DFT results

When KTaO3/SrSnO3 on KTaO3(001) is calculated with a dielectric-dependent hybrid + SOC (remark: this method failed a lab check: barrier for electrons), the CBO (SrSnO$_3$ relative to KTaO$_3$) is 0.322 eV.
We ran a dielectric-dependent hybrid + SOC on the junction between PbZrO$_3$ and Ba$_{0.5}$Pb$_{0.5}$Zr$_{0.75}$Hf$_{0.25}$O$_3$, strained to PbSnO$_3$ (001) (remark: this method failed a lab check: barrier for electrons) and found that its CBO (Ba$_{0.5}$Pb$_{0.5}$Zr$_{0.75}$Hf$_{0.25}$O$_3$ relative to PbZrO$_3$) is 0.356 eV.
We ran HSE06 + SOC on InAs0.25P0.75/In0.6875Al0.3125As on InP(001) and found that its CBO (In$_{0.6875}$Al$_{0.3125}$As relative to InAs$_{0.25}$P$_{0.75}$) is 0.0838 eV, its VBO (InAs$_{0.25}$P$_{0.75}$ relative to In$_{0.6875}$Al$_{0.3125}$As) is -0.174 eV, its computed band gap of InAs$_{0.25}$P$_{0.75}$ is 1.09 eV and its computed band gap of In$_{0.6875}$Al$_{0.3125}$As is 1.00 eV.
When the junction between In$_{0.3125}$Al$_{0.25}$Ga$_{0.4375}$As$_{0.4375}$P$_{0.5625}$ and AlGaAs (18.75% Al), strained to GaAs (001) is calculated with HSE06 + SOC, the CBO (Al$_{0.1875}$Ga$_{0.8125}$As relative to In$_{0.3125}$Al$_{0.25}$Ga$_{0.4375}$As$_{0.4375}$P$_{0.5625}$) is -0.110 eV, the VBO (In$_{0.3125}$Al$_{0.25}$Ga$_{0.4375}$As$_{0.4375}$P$_{0.5625}$ relative to Al$_{0.1875}$Ga$_{0.8125}$As) is -0.235 eV, the computed band gap of In$_{0.3125}$Al$_{0.25}$Ga$_{0.4375}$As$_{0.4375}$P$_{0.5625}$ is 1.88 eV and the computed band gap of Al$_{0.1875}$Ga$_{0.8125}$As is 1.53 eV.
We ran HSE06 + SOC on MgTe/MgSe0.125Te0.875 on Hg0.5Mg0.5Te(110) and found that its CBO (MgSe$_{0.125}$Te$_{0.875}$ relative to MgTe) is -0.228 eV, its VBO (MgTe relative to MgSe$_{0.125}$Te$_{0.875}$) is -0.00338 eV, its computed band gap of MgTe is 2.94 eV and its computed band gap of MgSe$_{0.125}$Te$_{0.875}$ is 2.71 eV.
We ran HSE06 + SOC on the junction between GaAsSb (93.75% Sb) and InAlAs (6.25% In), strained to In$_{0.49}$Ga$_{0.51}$As (001) and found that its CBO (In$_{0.0625}$Al$_{0.9375}$As relative to GaAs$_{0.0625}$Sb$_{0.9375}$) is -0.218 eV, its VBO (GaAs$_{0.0625}$Sb$_{0.9375}$ relative to In$_{0.0625}$Al$_{0.9375}$As) is 1.25 eV, its computed band gap of GaAs$_{0.0625}$Sb$_{0.9375}$ is 0.667 eV and its computed band gap of In$_{0.0625}$Al$_{0.9375}$As is 1.70 eV.
We ran HSE06 + SOC on the junction between AlGaAs (87.5% Al) and GeSn (12.5% Sn), strained to Ge (110) (remark: this method failed a lab check: barrier for electrons) and found that its CBO (Ge$_{0.875}$Sn$_{0.125}$ relative to Al$_{0.875}$Ga$_{0.125}$As) is -0.259 eV.
When InP/In0.25Ga0.75As on InP(001) is calculated with HSE06 + SOC, the CBO (In$_{0.25}$Ga$_{0.75}$As relative to InP) is -0.247 eV, the VBO (InP relative to In$_{0.25}$Ga$_{0.75}$As) is -0.528 eV, the computed band gap of InP is 1.384 eV and the computed band gap of In$_{0.25}$Ga$_{0.75}$As is 0.609 eV.
We ran HSE06 + SOC on the junction between AlGaAs (81.25% Al) and In$_{0.4375}$Al$_{0.25}$Ga$_{0.3125}$P, strained to GaAs (001) and found that its CBO (In$_{0.4375}$Al$_{0.25}$Ga$_{0.3125}$P relative to Al$_{0.8125}$Ga$_{0.1875}$As) is 0.0326 eV, its VBO (Al$_{0.8125}$Ga$_{0.1875}$As relative to In$_{0.4375}$Al$_{0.25}$Ga$_{0.3125}$P) is 0.169 eV, its computed band gap of Al$_{0.8125}$Ga$_{0.1875}$As is 1.97 eV and its computed band gap of In$_{0.4375}$Al$_{0.25}$Ga$_{0.3125}$P is 2.17 eV.
When the junction between MgSTe (87.5% Te) and Zn$_{0.0625}$Cd$_{0.75}$Mg$_{0.1875}$Te, strained to CdTe (110) is calculated with HSE06 + SOC, the CBO (Zn$_{0.0625}$Cd$_{0.75}$Mg$_{0.1875}$Te relative to MgS$_{0.125}$Te$_{0.875}$) is -0.493 eV, the VBO (MgS$_{0.125}$Te$_{0.875}$ relative to Zn$_{0.0625}$Cd$_{0.75}$Mg$_{0.1875}$Te) is -0.503 eV, the computed band gap of MgS$_{0.125}$Te$_{0.875}$ is 2.531 eV and the computed band gap of Zn$_{0.0625}$Cd$_{0.75}$Mg$_{0.1875}$Te is 1.535 eV.
We ran a dielectric-dependent hybrid + SOC on β-Al0.25Ga1.75O3/β-Al1.25Ga0.75O3 on β-Ga2O3(010) and found that its CBO (β-Al$_{1.25}$Ga$_{0.75}$O$_3$ relative to β-Al$_{0.25}$Ga$_{1.75}$O$_3$) is 1.016 eV, its computed band gap of β-Al$_{0.25}$Ga$_{1.75}$O$_3$ is 5.240 eV and its computed band gap of β-Al$_{1.25}$Ga$_{0.75}$O$_3$ is 6.367 eV.
We ran HSE06 + SOC on the junction between GaSb and InAlAs (6.25% In), strained to In$_{0.5625}$Ga$_{0.4375}$As (001) and found that its CBO (In$_{0.0625}$Al$_{0.9375}$As relative to GaSb) is -0.245 eV, its VBO (GaSb relative to In$_{0.0625}$Al$_{0.9375}$As) is 1.23 eV, its computed band gap of GaSb is 0.655 eV and its computed band gap of In$_{0.0625}$Al$_{0.9375}$As is 1.64 eV.
We ran HSE06 + SOC on Al0.6875Ga0.3125P/GaP on Al0.125Ga0.875P(001) and found that its CBO (GaP relative to Al$_{0.6875}$Ga$_{0.3125}$P) is 0.405 eV, its VBO (Al$_{0.6875}$Ga$_{0.3125}$P relative to GaP) is -0.406 eV, its computed band gap of Al$_{0.6875}$Ga$_{0.3125}$P is 2.21 eV and its computed band gap of GaP is 2.21 eV.
We ran HSE06 + SOC on the junction between In$_{0.6875}$Ga$_{0.3125}$P$_{0.4375}$Sb$_{0.5625}$ and Al$_{0.5625}$Ga$_{0.4375}$As$_{0.25}$Sb$_{0.75}$, strained to GaSb (001) and found that its CBO (Al$_{0.5625}$Ga$_{0.4375}$As$_{0.25}$Sb$_{0.75}$ relative to In$_{0.6875}$Ga$_{0.3125}$P$_{0.4375}$Sb$_{0.5625}$) is 0.652 eV, its VBO (In$_{0.6875}$Ga$_{0.3125}$P$_{0.4375}$Sb$_{0.5625}$ relative to Al$_{0.5625}$Ga$_{0.4375}$As$_{0.25}$Sb$_{0.75}$) is -0.051 eV, its computed band gap of In$_{0.6875}$Ga$_{0.3125}$P$_{0.4375}$Sb$_{0.5625}$ is 0.567 eV and its computed band gap of Al$_{0.5625}$Ga$_{0.4375}$As$_{0.25}$Sb$_{0.75}$ is 1.169 eV.
We ran HSE06 + SOC on the junction between GaAsSb (6.25% Sb) and GeSn (12.5% Sn), strained to Ge (110) (remark: this method failed a lab check: barrier for electrons) and found that its CBO (Ge$_{0.875}$Sn$_{0.125}$ relative to GaAs$_{0.9375}$Sb$_{0.0625}$) is -0.150 eV.
When the junction between SiGe (50% Ge) and Si$_{0.25}$Ge$_{0.6875}$Sn$_{0.0625}$, strained to Si$_{0.25}$Ge$_{0.75}$ (001) is calculated with HSE06 + SOC, the CBO (Si$_{0.25}$Ge$_{0.6875}$Sn$_{0.0625}$ relative to Si$_{0.5}$Ge$_{0.5}$) is 0.244 eV, the VBO (Si$_{0.5}$Ge$_{0.5}$ relative to Si$_{0.25}$Ge$_{0.6875}$Sn$_{0.0625}$) is -0.320 eV, the computed band gap of Si$_{0.5}$Ge$_{0.5}$ is 0.826 eV and the computed band gap of Si$_{0.25}$Ge$_{0.6875}$Sn$_{0.0625}$ is 0.749 eV.